Calculated properties

[DFT (r2SCAN)] NiPt4 (space group I4/m, tetragonal): magnetic moment = 0.50 μB per atom
[DFT (r2SCAN)] Hg16Cd15TcO16Se16 (space group P1, triclinic) (remark: the magnetic order is undecided): magnetic moment = 0.06 μB per atom
[r2SCAN+U+rVV10] Ca3FeCl8 (space group C222, orthorhombic): magnetic moment = 0.33 μB per atom
[DFT (r2SCAN)] CrPt5 (space group Cmmm, orthorhombic): magnetic moment = 0.52 μB per atom
[DFT (r2SCAN)] Y8In2Ga (space group C2/m, monoclinic): magnetic moment = 0.13 μB per atom
[r2SCAN+U+rVV10] Ra2MnCl6 (space group P21/c): magnetic moment = 0.00 μB per atom
[PBEsol+U] RbCrSe2 (space group R-3m, rhombohedral), +−+− spin arrangement: magnetic moment = 0.00 μB per atom
[DFT (LDA)] NaFeSe2 (space group I-4m2) (remark: not the ground state): magnetic moment = 0.00 μB per atom